{"compound": "ZrRu₂Sn", "space_group": "Fm3̄m, #225", "system": "(001) in-plane biaxial strain of -0.5%", "method": "PBEsol", "volume [Å³/atom]": 16.3}
{"compound": "BaCoV2O8", "space_group": "P-3", "method": "r2SCAN+U", "volume [Å³/atom]": 13.6}
{"compound": "C₃₂H₃₄Cl₄O₆W₂", "space_group": "P1̄, #2", "method": "r2SCAN+rVV10", "volume [Å³/atom]": 10.8}
{"compound": "CsNaMnCl₆", "space_group": "P312, #149", "method": "r2SCAN+U+rVV10", "volume [Å³/atom]": 31.6}
{"compound": "CsCdNpS₃", "space_group": "Cmcm, #63", "method": "r2SCAN+rVV10", "volume [Å³/atom]": 29.4}
{"compound": "half-Heusler TiIrAs", "system": "(001) in-plane biaxial strain of -1%", "method": "PET-OMAD-S+D3(BJ) (machine-learned potential)", "volume [Å³/atom]": 16.4}
{"compound": "Mg2Zr2CoPdIn2", "space_group": "P-4m2", "method": "SevenNet-l3i5 (machine-learned potential)", "remark": "doubtful: it relaxed to a cell whose proportions differ from the given one's by over 8%", "volume [Å³/atom]": 19.0}
{"compound": "IrB", "space_group": "P-6m2", "method": "PBEsol", "volume [Å³/atom]": 10.6}